{"formula": "Rb2TlCl3", "sg": "Immm, No. 71", "xc": "r2SCAN+rVV10", "hole mass (along b) [m_e]": 0.42, "hole mass (along a) [m_e]": 16}
{"formula": "Ba4Zr3TiO12", "sg": "P4/mmm, No. 123", "case": "hole transport", "xc": "HSE06 + spin-orbit coupling", "Seebeck coefficient at 300 K (doping 1e+18 per cm³) [μV/K]": 742, "Seebeck coefficient at 300 K (doping 1e+19 per cm³) [μV/K]": 544, "Seebeck coefficient at 300 K (doping 1e+20 per cm³) [μV/K]": 346, "Seebeck coefficient at 300 K (doping 1e+21 per cm³) [μV/K]": 154}
{"formula": "Sc3Ru2Zn", "sg": "P4/mmm, No. 123", "xc": "r2SCAN meta-GGA", "interband ε2 (3 eV)": 12, "interband ε2 (5 eV)": 11}
{"formula": "Sr2AgZn2", "sg": "C2/m, No. 12", "xc": "r2SCAN meta-GGA", "bulk modulus [GPa]": 31}
{"formula": "P4/mmm NbIr(100) on Pbam Bi2Al4O9(010)", "xc": "r2SCAN+rVV10 with HSE06 band edges", "remark": "this method failed a lab check: a barrier's change between two metals on one substrate", "electron barrier [eV]": 0.43, "hole barrier [eV]": 3.43}
{"formula": "Cr2HfS4", "sg": "C2/m, No. 12", "case": "temperature: 300 K", "xc": "r2SCAN meta-GGA", "remark": "metallic, and in good metals electrons carry most of the heat; the lattice part leaves out scattering by electrons, so may be too high", "lattice thermal conductivity [W/(m K)]": 3.1, "isotopically pure lattice thermal conductivity [W/(m K)]": 3.1, "lattice thermal conductivity in 100 nm grains [W/(m K)]": 2.1, "lattice thermal diffusivity [mm²/s]": 1.5, "isochoric heat capacity [MJ/(m³ K)]": 2.05, "heat capacity weighted anharmonic linewidth percent of frequency": 2.8}
{"formula": "NiFeNbO4F2", "sg": "Pm, No. 6", "xc": "r2SCAN+U", "electrons per atom (filled shells, Ni 3d)": 8.1, "band centre from the valence band top (filled shells, Ni 3d) [eV]": -2.37, "electrons per atom (filled shells, Fe 3d)": 5.6, "band centre from the valence band top (filled shells, Fe 3d) [eV]": -5.77, "electrons per atom (filled shells, Nb 4d)": 2.5, "band centre from the valence band top (filled shells, Nb 4d) [eV]": -4.03}
{"formula": "NbV3(PO4)6", "sg": "P1, No. 1", "xc": "r2SCAN+U", "mean Bader basin volume (Nb) [Å³]": 8.8, "mean Bader basin volume (V) [Å³]": 6.5, "mean Bader basin volume (P) [Å³]": 2.8, "mean Bader basin volume (O) [Å³]": 15.8}
{"formula": "Ca3AgZn2", "sg": "P4/mmm, No. 123", "xc": "r2SCAN meta-GGA", "unscreened plasma energy of free electrons [eV]": 5.84, "lowest plasmon [eV]": 7.13, "plasmonic quality −ε1/ε2 at 633 nm": 1.0, "sunlight absorbed by an opaque piece [%]": 28, "daylight through a 10 nm film [%]": 51, "width of hyperbolic range [eV]": 0.00}
{"formula": "Sc2O2Te", "sg": "I4/mmm, No. 139", "case": "negative charge carriers (e⁻)", "xc": "r2SCAN + spin-orbit coupling", "remark": "The undoped crystal's own electrons and holes change the coefficient by 10 μV/K or more up to 10¹⁸ per cm³ at 300 K, up to 10²⁰ at 600 K and up to 10²⁰ at 900 K, and the second set's often at heavier doping and lower temperature too. Those values, of which some even have their sign reversed, hang on the gap, and on giving electrons and holes the same relaxation time. r2SCAN usually makes a gap too narrow. HSE06 gives these bands a gap of 0.55 eV", "highest power factor over relaxation time (300 K) [×10¹⁰ W/(m K² s)]": 10, "highest power factor over relaxation time (600 K) [×10¹⁰ W/(m K² s)]": 20, "highest power factor over relaxation time (900 K) [×10¹⁰ W/(m K² s)]": 28}
{"formula": "La3Ni2Ge7", "sg": "Cmmm", "xc": "r2SCAN meta-GGA", "interband ε2 (0.5 eV)": 66, "interband ε2 (0.75 eV)": 44, "interband ε2 (1 eV)": 42, "interband ε2 (1.25 eV)": 38, "interband ε2 (1.5 eV)": 33, "interband ε2 (2 eV)": 20}
{"formula": "AgMg2InS4", "sg": "I-42m", "case": "N on S's site", "xc": "r2SCAN with HSE06 band edges", "emission width at 300 K (electron capture at charge 0) [eV]": 0.35}